Computed values

When B1 SrO is calculated with r2SCAN's harmonic phonons, and in part a learned potential's expansion of a structure that it relaxed and DFT didn't, the zero-point renormalization of the band gap (r2SCAN phonons) is -352 meV, the band-gap shift ΔEg at 300 K from the static-lattice value, using r2SCAN phonons is -397 meV and the dE_g/dT near 300 K (r2SCAN phonons) is -0.379 meV/K.